Nd2Sb in I4/mmm; r2SCAN+rVV10; cell volume (Z = 4): 365.3 Å³